Simulation summary

r2SCAN+SOC run on BaFeN3 (Cmcm) finished: magnetic anisotropy constant = 0.37 MJ/m³, magnetic anisotropy energy = 0.17 meV per magnetic atom
r2SCAN with HSE06 band edges run on ZrO2 (Pca21), interstitial P finished: transition level above valence band (+5/+3) = 2.57 eV, transition level below conduction band (+5/+3) = 2.92 eV, transition level above valence band (+3/+1) = 3.29 eV, transition level below conduction band (+3/+1) = 2.20 eV, transition level above valence band (+1/-1) = 3.80 eV, transition level below conduction band (+1/-1) = 1.70 eV
r2SCAN+rVV10 run on tetragonal zirconium trialuminide finished: calculated band gap = 0.00 eV; vs lab value: band gap 0 eV (tetragonal, a metal, no gap)
r2SCAN run on Ta₇Co₆ μ phase finished: nearest neighbours (Co–Co) = 2.41 Å, nearest neighbours (Ta–Co) = 2.51 Å, nearest neighbours (Ta–Ta) = 2.60 Å
HSE06 run on C₃₂H₂₀Cu₂Mo₄N₄O₁₇ (P1̄) finished: sizes of the largest moments within atomic spheres (Cu) = 0.74 μB
M08-HX run on Hf₂SnS₆ (P3̄m1), under 1.5 GPa finished: calculated band gap = 4.14 eV
r2SCAN+rVV10 run on Cs₂NaHoCl₆ (Fm3̄m) finished: elastic constant (C11) = 51.7 GPa, elastic constant (C12) = 11.6 GPa, elastic constant (C44) = 11.7 GPa
r2SCAN run on NbTi3Si2Ge2 (Pm) finished: density of states within about 0.2 eV of the Fermi level = 0.520 states/eV per atom
r2SCAN+rVV10 run on Ba₂CrTe₃ (Pnma) finished: volume = 36.0 Å³/atom
r2SCAN run on ZrPtCuSi₂ (I4̄m2) finished: elastic constant (C11) = 254 GPa, elastic constant (C12) = 120 GPa, elastic constant (C13) = 140 GPa, elastic constant (C33) = 313 GPa, elastic constant (C44) = 91.3 GPa, elastic constant (C66) = 79.7 GPa
r2SCAN run on Mg2Co5CuB2 (Pbam) finished: volume = 10.7 Å³/atom
r2SCAN run on ZrWGe (Pnma), neutral vacancy on the Ge sublattice, supercell size: 24 atoms, reference: pure elements finished: defect formation energy = 3.65 eV